{"formula": "Y8C3OS3", "sg": "R-3m", "xc": "r²SCAN", "energy above hull [meV/atom]": 34, "cohesive energy [eV/atom]": 6.13, "states at Fermi level [per eV per atom]": 0.32, "unenhanced Sommerfeld coefficient [mJ/(mol K²)]": 11.4, "density [g/cm³]": 4.89}
{"formula": "Ag2YGeSe4", "sg": "Cm, No. 8", "xc": "r²SCAN", "energy above hull [meV/atom]": 83, "cohesive energy [eV/atom]": 3.74, "states at Fermi level [per eV per atom]": 0.31, "unenhanced Sommerfeld coefficient [mJ/(mol K²)]": 5.76, "density [g/cm³]": 6.26}
{"formula": "Rh2ZrY", "sg": "P4/mmm, No. 123", "xc": "r²SCAN", "energy above hull [meV/atom]": 16, "cohesive energy [eV/atom]": 6.03, "states at Fermi level [per eV per atom]": 0.69, "unenhanced Sommerfeld coefficient [mJ/(mol K²)]": 6.52, "density [g/cm³]": 8.47}
{"formula": "La2GaAl2Si", "sg": "P-6m2", "xc": "r²SCAN", "energy above hull [meV/atom]": 0.0, "cohesive energy [eV/atom]": 4.48, "states at Fermi level [per eV per atom]": 0.41, "unenhanced Sommerfeld coefficient [mJ/(mol K²)]": 5.82, "density [g/cm³]": 4.98}
{"formula": "Ni6MgAs4", "sg": "P-6m2, No. 187", "xc": "r²SCAN", "energy above hull [meV/atom]": 41, "cohesive energy [eV/atom]": 4.04, "states at Fermi level [per eV per atom]": 0.51, "unenhanced Sommerfeld coefficient [mJ/(mol K²)]": 13.2, "density [g/cm³]": 7.66}
{"formula": "Ga3PdMg2", "sg": "Pmm2, No. 25", "xc": "r²SCAN", "energy above hull [meV/atom]": 50, "cohesive energy [eV/atom]": 3.01, "states at Fermi level [per eV per atom]": 0.30, "unenhanced Sommerfeld coefficient [mJ/(mol K²)]": 4.26, "density [g/cm³]": 5.79}
{"formula": "Mn4WHf", "sg": "F-43m, No. 216", "xc": "r²SCAN", "energy above hull [meV/atom]": 116, "cohesive energy [eV/atom]": 4.52, "states at Fermi level [per eV per atom]": 0.70, "unenhanced Sommerfeld coefficient [mJ/(mol K²)]": 9.90, "density [g/cm³]": 11, "formation energy with spin-orbit coupling [eV/atom]": 0.022}
{"formula": "Rh5CoTi6", "sg": "Cmmm, No. 65", "xc": "r²SCAN", "energy above hull [meV/atom]": 25, "cohesive energy [eV/atom]": 5.72, "states at Fermi level [per eV per atom]": 1.04, "unenhanced Sommerfeld coefficient [mJ/(mol K²)]": 29.5, "density [g/cm³]": 8.20}